Computed values

Compound  Symmetry  Functional  Result
Al2MnPb  I4/mmm  DFT (PBEsol)  cell volume 142.8 Å³; number of atoms in the cell 8; volume per atom 17.84 Å³
Ba3N2Sn2  P21/m  r2SCAN meta-GGA  volume of the conventional unit cell (14 atoms) 409.2 Å³
BiNaS2  C2/c  r2SCAN meta-GGA  unit cell volume 386.7 Å³; number of formula units Z 4; volume per atom 24.17 Å³
BeCO3  Pma2  PBE0  cell volume 205.0 Å³; number of formula units Z 4
Br2HSc  P63/mmc  rev-vdW-DF2  volume of the unit cell (8 atoms) 153.7 Å³
BaHg2Se4Sn  I222  DFT (PBE)  volume of the conventional unit cell (Z = 2) 493.9 Å³; volume per atom 30.87 Å³
Pd4W  I4/m  EAM (force field)  conventional cell volume 155.5 Å³; number of atoms in the cell 10
rock-salt YbS  Fm-3m  B3LYP  unit cell volume (8 atoms) 193.5 Å³; volume per atom 24.19 Å³
Sr2CoPdO6  P-1  r2SCAN+U  unit cell volume (10 atoms) 119.8 Å³
GaCr(BO3)2  R-3  r2SCAN meta-GGA  unit cell volume (hexagonal axes, 30 atoms) 258.3 Å³; volume per atom 8.610 Å³
cubic CaO6Ta2  -  r2SCANh  unit-cell volume 468.4 Å³; number of formula units Z 4; volume per atom 13.01 Å³
Hf9Os4Si  P63/mmc  r2SCAN meta-GGA  unit-cell volume 532.0 Å³; number of formula units Z 2
AlGaN4Sc2  P4/mmm  PET-MAD-S 1.6 (machine-learned potential)  conventional cell volume (8 atoms) 81.84 Å³
NO3Y8  C222  DFT (PBEsol)  unit-cell volume 469.4 Å³; number of atoms in the cell 24; volume per atom 19.56 Å³
polar orthorhombic HfO2  Pca21  PET-OMat-S (machine-learned potential)  unit-cell volume 135.0 Å³; number of atoms in the cell 12; volume per atom 11.25 Å³
CoRu2  Cmcm  HSE06 hybrid DFT  unit cell volume 146.6 Å³; number of formula units Z 4; volume per atom 12.22 Å³